MS-PBEl gives the (100) surface plane of Ta<sub>2</sub>Si (tantalum silicide) (Pnma, #62) (6.7-Å-thick slab) (remark: doubtful: it includes the strain energy of another functional's geometry) a specific surface energy of 3.3 J/m2.